Computed values

According to r²SCAN, the Ir-Pt-Cu compound IrPt2Cu3 (space group Pmmm, no. 47) has a cell volume (Z = 1) of 80.34 Å³.
At the MS2 level, SrNbNO2 (space group Ima2, no. 46) shows a cell volume of 272.8 Å³ and a number of atoms in the cell of 20.
According to r2SCAN+rVV10, K4(HNO3)3(NO3)4 (space group P1, no. 1) has a cell volume (Z = 2) of 930.3 Å³.
According to PET-MAD-S 1.6 (machine-learned potential), C15 Mg2La (space group Fd-3m, no. 227) has a cell volume (Z = 8) of 671.9 Å³.
According to r²SCAN, RhPdZnGe (space group P4mm) has a cell volume (Z = 1) of 56.58 Å³.
At the r²SCAN level, the Mg-Zr-Co-Pt compound MgZrCoPt (space group F-43m, no. 216) shows a cell volume of 261.1 Å³, a number of formula units Z of 4 and a volume per atom of 16.32 Å³.
At the HSE06 level, LiBaTeF (space group P4/nmm, no. 129) shows a cell volume (8 atoms) of 197.8 Å³.
At the PET-OMat-S (machine-learned potential) level, Ca2Pd6Sb3 (space group P-62m) shows a cell volume of 235.8 Å³ and a number of formula units Z of 1.
According to r2SCAN+SOC, the Mg-Pt-In compound MgPtIn (space group I4mm, no. 107) has a cell volume (6 atoms) of 107.0 Å³.
According to BLYP, ordered Ga0.4Al0.6 (space group R-3m, no. 166) has a cell volume (hexagonal axes) of 291.7 Å³, a number of atoms in the cell of 15 and a volume per atom of 19.45 Å³.
At the PBE+D3(BJ) level, 2H-WSe2 shows a cell volume of 119.1 Å³, a number of atoms in the cell of 6 and a volume per atom of 19.85 Å³.
According to PBEsol, Pt4SiGe3 (space group Pm) has a cell volume (8 atoms) of 127.0 Å³.
At the PBEsol level, La2CuOsSi6 (space group Amm2) shows a cell volume of 351.5 Å³ and a number of atoms in the cell of 20.
At the r2SCAN+SOC level, Ba2SeSI2 (space group C2, no. 5) shows a cell volume (12 atoms) of 462.6 Å³.
At the PBE level, Sr2OS (space group R-3m, no. 166) shows a cell volume (hexagonal axes) of 269.7 Å³ and a number of formula units Z of 3.
According to EAM (force field), the Pt-Mg compound PtMg3 (space group Pm-3m, no. 221) has a cell volume of 79.69 Å³, a number of formula units Z of 1 and a volume per atom of 19.92 Å³.